{"formula": "rhombohedral Ca2BiCl", "sg": "R-3m, rhombohedral", "xc": "r²SCANh", "magnetic moment per atom [Bohr magnetons per atom]": 0.00}
{"formula": "tetragonal Ba3Ge15Si8", "sg": "P4_2/mmc, tetragonal", "xc": "DFT (r2SCAN)", "magnetic moment per atom [Bohr magnetons per atom]": 0.00}
{"formula": "orthorhombic SrPb2", "sg": "Imma, orthorhombic", "xc": "DFT (r2SCAN)", "magnetic moment per atom [Bohr magnetons per atom]": 0.00}
{"formula": "hexagonal KZnAs", "sg": "P-6m2, hexagonal", "xc": "r²SCAN+rVV10", "magnetic moment per atom [Bohr magnetons per atom]": 0.00}
{"formula": "monoclinic Sr4Hg5O8I2", "sg": "C2/m, monoclinic", "xc": "DFT (r2SCAN)", "magnetic moment per atom [Bohr magnetons per atom]": 0.00}
{"formula": "Rb2HgSnO4", "sg": "P4/mmm", "xc": "r²SCANh", "magnetic moment per atom [Bohr magnetons per atom]": 0.00}
{"formula": "CoPd12B6", "sg": "R-3", "xc": "DFT (r2SCAN)", "remark": "the magnetic order is undecided", "magnetic moment per atom [Bohr magnetons per atom]": 0.00}
{"formula": "tetragonal Ba4Mn2Ti3As2O9", "sg": "I4mm, tetragonal", "xc": "r²SCAN+rVV10", "magnetic moment per atom [Bohr magnetons per atom]": 0.00}
{"formula": "hexagonal Co3Ru", "sg": "P6_3/mmc, hexagonal", "xc": "DFT (r2SCAN)", "magnetic moment per atom [Bohr magnetons per atom]": 1.63}
{"formula": "monoclinic YCuCdP2", "sg": "P2_1/m, monoclinic", "xc": "r²SCAN+rVV10", "magnetic moment per atom [Bohr magnetons per atom]": 0.00}
{"formula": "rock-salt rubidium chloride", "sg": "Fm-3m, cubic", "xc": "r²SCAN+rVV10", "magnetic moment per atom [Bohr magnetons per atom]": 0.00}
{"formula": "Ti2VRh3As3", "sg": "I-4m2", "xc": "DFT (r2SCAN)", "remark": "the magnetic order is undecided", "magnetic moment per atom [Bohr magnetons per atom]": 0.11}